First-principles data

r2SCAN gives SmNiIn (P$\bar{6}$2m, No. 189) a vibrational free energy (50 K) of 20 meV/atom, a vibrational free energy (100 K) of 14 meV/atom, a vibrational free energy (200 K) of -13 meV/atom, a vibrational free energy (298 K) of -51 meV/atom, a vibrational free energy (600 K) of -213 meV/atom and a vibrational free energy (1000 K) of -487 meV/atom.
r²SCAN+rVV10 predicts that Cs$_{3}$Ca$_{2}$InCl$_{9}$ (P$\bar{3}$m1, No. 164) has a volume of 31.2 Å³ per atom.
r²SCAN+rVV10 predicts that an Au(111) coating on NbN(001) has a work of separation of 1.96 J/m², a work of adhesion (at most twice the metal's surface energy) of 1.96 J/m² and a spacing of 2.59 Å.
r²SCAN+rVV10 predicts that Y6Bi3Sb2Se (C2/m) has a plasma frequency of 2.94 eV, a rms Fermi velocity of 6.91 ×10⁵ m/s, a resistivity times mean free path of 40.3 ×10⁻¹⁶ Ω m², a lowest plasma frequency of 2.71 eV, a highest plasma frequency of 3.11 eV and a resistivity times mean free path along best axis of 36.2 ×10⁻¹⁶ Ω m².
r2SCAN gives Ca$_{2}$AgZn$_{3}$Al$_{4}$ (P$\bar{4}$m2, No. 115) a resistivity times mean free path along worst axis of 15.2 ×10⁻¹⁶ Ω m².
r2SCAN predicts that a neutral missing thulium atom in Tb$_{2}$ErTm$_{3}$ (C2/c, No. 15) (4e site (0, 0.87, 0.25), under Tm-rich conditions) has a change of net moment without 4f moments of 0.6 μB.
r2SCAN predicts that Ag15HgMoO4(AsO4)(SO4)2Te4 (P1) has a formation energy of -0.78 eV per atom.
r2SCAN predicts that Mn$_{2}$Fe$_{2}$Ni (I4mm, No. 107) (uniaxial [001] strain of -0.5%) has a lowest optical phonon at the zone centre (negative if imaginary) of 106.4 cm⁻¹.
r2SCAN predicts that a neutral ruthenium-on-rhodium antisite (site 1 of 2) in RuRh$_{3}$Al$_{4}$ (Pmmm, No. 47) (supercell of 32 atoms) has a mean outward shift of the defect site's first shell of neighbours of -0.022 Å and a largest shift of a host atom of 0.025 Å.
r2SCAN gives ZrH$_{2}$Te (R3m, No. 160) a bulk modulus of 89 GPa.
r2SCAN predicts that TbMoO4Br (P-1) (remark: 4f levels left out) has an energy above hull of 0.0 meV/atom and a density of 5.34 g/cm³.
PBEsol gives Nb$_{3}$Ru$_{5}$Co$_{4}$ (Pmmm, No. 47) a volume of 13.1 Å³ per atom.
r2SCAN predicts that Mg$_{2}$HfTaN$_{4}$ (P2/m, No. 10) has a density of 8.957 g/cm³, a mean distance to the nearest neighbour of 2.179 Å, a lattice constant a of 5.400 Å, a lattice constant b of 3.108 Å, a lattice constant c of 5.429 Å and a β of the conventional cell of 109.2 °.
r2SCAN predicts that GaTa(PO$_{4}$)$_{2}$(SO$_{4}$) (Cc, No. 9) has a formation energy of -2.27 eV per atom.
r²SCAN with HSE06 band edges predicts that substitutional silicon on the antimony site in BiSnSbO$_{6}$ (P312, No. 149) (remark: further charges may be stable) has a zero phonon line (electron capture at charge 0) of 2.85 eV, a relaxation energy (electron capture at charge 0) of 1.28 eV, a mean phonon energy (electron capture at charge 0) of 58 meV, a lower bound on the Huang Rhys factor (electron capture at charge 0) of 22.2, a classical barrier to nonradiative capture (electron capture at charge 0) of 0.48 eV and an emission peak if radiative (electron capture at charge 0) of 1.57 eV.
r2SCAN gives La$_{3}$Ta$_{2}$N$_{5}$S$_{2}$ (I4/mmm, No. 139) an electron effective mass of 0.21 electron masses.